DFT results

amorphous germanium-antimony-tellurium-sulfur (16 at.% Ge, 19 at.% Sb, 22 at.% Te and 43 at.% S) by r2SCAN+rVV10 (remark: a learned potential made the glass; this method failed its lab check; its conductivities tend to be low) -> thermal conductivity (Allen-Feldman, 300 K) 0.148 W/m-K, thermal diffusivity a (T = 300 K) 0.117 mm²/s
amorphous germanium-antimony-selenium (17 at.% Ge, 35 at.% Sb and 48 at.% Se) by r2SCAN+rVV10 (remark: a learned potential made the glass; this method failed its lab check; its conductivities tend to be low) -> thermal conductivity (Allen-Feldman, 300 K) 0.150 W/m-K, thermal diffusivity a (T = 300 K) 0.113 mm²/s
a-Zr31Hf2.3O66.7 by r2SCAN+rVV10 (remark: a learned potential made the glass; this method failed its lab check; its conductivities tend to be low) -> thermal conductivity (Allen-Feldman, 300 K) 1.04 W/m-K, thermal diffusivity a (T = 300 K) 0.407 mm²/s
amorphous germanium-silicon-tellurium-selenium (5 at.% Ge, 15 at.% Si, 45 at.% Te and 35 at.% Se) by r2SCAN+rVV10 (remark: a learned potential made the glass; the alloy has partly unmixed; this method failed its lab check; its conductivities tend to be low) -> thermal conductivity (Allen-Feldman, 300 K) 0.118 W/m-K, thermal diffusivity a (T = 300 K) 0.103 mm²/s
a-In24.8Ga11.4Sn3.1O60.6 by r2SCAN+rVV10 (remark: a learned potential made the glass; this method failed its lab check; its conductivities tend to be low) -> thermal conductivity (Allen-Feldman, 300 K) 0.786 W/m-K, thermal diffusivity a (T = 300 K) 0.314 mm²/s
amorphous Si55H45 at 2.042 g/cm³ by r2SCAN+rVV10 (remark: a learned potential made the glass; this method failed its lab check; its conductivities tend to be low) -> thermal conductivity (Allen-Feldman, 300 K) 0.543 W/m-K, thermal diffusivity a (T = 300 K) 0.289 mm²/s